Calculated properties

With r2SCAN+rVV10, we obtain for Ba2PtSbN (P4/mmm) a mean Bader atomic volume of barium of 26.5 Å³, a mean Bader atomic volume of platinum of 27.3 Å³, a mean Bader atomic volume of antimony of 43.1 Å³ and a mean Bader atomic volume of nitrogen of 13.4 Å³.

Calculations on 3R-WS2 (R3m) with r2SCAN+rVV10 yield an in-plane (ab) electron effective mass of 0.63 mₑ and an electron effective mass along [001] of 0.54 mₑ.